crystal & symmetry & system & method & remark & result \\
\hline
orthorhombic NbCuS3 & No. 62 & point defect Cu_{Nb} & r²SCAN with HSE06 band edges & - & no. of unpaired electrons for defect charge +1 1; no. of unpaired electrons for defect charge 0 0.00; no. of unpaired electrons for defect charge -3 1 \\
rhombohedral Lu4Ba3O9 & No. 146 & point defect La_{Ba}, 3a site at (0, 0, 0) & r²SCAN with HSE06 band edges & further charges may be stable & no. of unpaired electrons for defect charge +1 0.00; no. of unpaired electrons for defect charge 0 1 \\